First-principles data

Nb4InZnC2 [P-6m2] by MACE-MPA-0 (machine-learned potential) -> conventional cell volume (8 atoms) 124.6 Å³
zirconium disulphide [P2_1/c] by DFT (PBEsol) -> unit-cell volume (12 atoms) 238.4 Å³
SrCaCo(PO4)2 [P-1] by r²SCAN+U -> cell volume V 327.9 Å³, number of atoms in the cell 26
fluorite thorium(IV) oxide by rVV10 -> volume of the conventional unit cell (Z = 4) 181.2 Å³
RbLi2NbS4 [I-42m] by r2SCAN meta-GGA -> cell volume (Z = 2) 397.6 Å³
Al6C3N2 [C2/m] by r2SCAN meta-GGA -> unit-cell volume 980.3 Å³, number of atoms in the cell 88
CaRhPdSi [Cmcm] by r2SCAN meta-GGA -> unit-cell volume (Z = 4) 291.8 Å³, volume per atom 18.24 Å³
IrRhNi4Al6 [I4mm] by HSE06 hybrid DFT -> volume of the unit cell 296.3 Å³, number of atoms in the cell 24, volume per atom 12.35 Å³